Calculated properties

With r2SCAN meta-GGA, we obtain for Hf3AlCN (P-3m1) an interband ε2 (0.5 eV) of 42, an interband ε2 (0.75 eV) of 34, an interband ε2 (1 eV) of 27, an interband ε2 (1.25 eV) of 22, an interband ε2 (1.5 eV) of 20 and an interband ε2 (2 eV) of 26.
With r²SCAN+rVV10, we obtain for melt-quenched amorphous Se<sub>33</sub>As<sub>23</sub>Ga<sub>23</sub>Ge<sub>21</sub> (remark: a learned potential made the glass) a harmonic heat capacity (100 K) of 0.222 J/(g K), a harmonic heat capacity (150 K) of 0.272 J/(g K), a harmonic heat capacity (200 K) of 0.296 J/(g K), a harmonic heat capacity (250 K) of 0.309 J/(g K), a harmonic heat capacity (300 K) of 0.316 J/(g K) and a harmonic heat capacity (400 K) of 0.324 J/(g K).